Simulation summary

With r²SCAN+rVV10, we obtain for orthorhombic InI [No. 63] a per-axis rms displacement of In atoms from equilibrium at 298 K of 0.204 Å and a per-axis rms displacement of I atoms from equilibrium at 298 K of 0.155 Å.
With r2SCAN meta-GGA, we obtain for monoclinic W2N3 [No. 8] (remark: metallic, and in good metals electrons carry most of the heat) a K/G of 1.46, a longitudinal wave velocity of 6.63 km s⁻¹, a transverse sound velocity of 3.97 km s⁻¹, an average speed of sound of 4.39 km s⁻¹, a T_D of 590 K and an amorphous limit of the lattice thermal conductivity of 1.7 W m-1 K-1.
Calculations on a sheet of rhombohedral ZnS2C2O6F6 [No. 148] (2-layer) with r²SCAN+D3(BJ) yield a cleavage energy E_cl of 0.1 J/m2.
With r²SCAN + spin-orbit coupling, we obtain for triclinic RbCs2IF6 [No. 2] a band gap E_g including spin-orbit coupling (r2SCAN) of 3.44 eV.
Calculations on the (10-13) surface plane of hexagonal WTiC2 [No. 194] with r2SCAN meta-GGA yield a workfunction of 3.9 eV.
Calculations on tetragonal InAgAu2 [No. 139] with r2SCAN meta-GGA yield a mean interband ε″ (800–2500 nm) of 15.
With r2SCAN meta-GGA, we obtain for orthorhombic RuLa2P [No. 38] a CIE L* of 79, an a* of -1, a CIELAB yellow-blue coordinate b* of 2 and a C* (CIELAB color) of 2.
With r2SCAN meta-GGA, we obtain for hexagonal PtScP [No. 189] a density of states at the Fermi energy of 0.13 per eV per atom.
With r2SCAN meta-GGA, we obtain for tetragonal Ga3Ir4V [No. 139] an optical dielectric constant (real part, 633 nm) of 8.0 and an absorptive part ε_2 of the complex permittivity for 633 nm light of 33.
With HSE06 hybrid DFT, we obtain for cubic Hg3OCl4 [No. 198] a theoretical band gap E_g of 2.8 eV.
With HSE06 + spin-orbit coupling, we obtain for monoclinic BeSiAsP [No. 9] a Seebeck coefficient α (undoped, direction of maximum σ, T = 900 K) of -35 uV/K, a zero-doping Seebeck coefficient at 900 K in the second most conductive principal direction of -126 uV/K and an intrinsic thermopower along the third most conductive direction at 900 K of -131 uV/K.
Calculations on the As_Si defect in monoclinic La2Si2O7 [No. 12] with r²SCAN with HSE06 band edges yield a (+/-) level relative to the valence band maximum of 3.44 eV, a (+/-) level's depth below the conduction band minimum of 2.78 eV, a (-/3-) level relative to the valence band maximum of 5.32 eV and a (-/3-) level's depth below the conduction band minimum of 0.91 eV.